Computed values

tetragonal Al1 Mg2 Y1 (#123) by r2SCAN meta-GGA => minimum Mg–Mg interatomic distance 3.11 angstrom, shortest Y–Al bond length 3.11 angstrom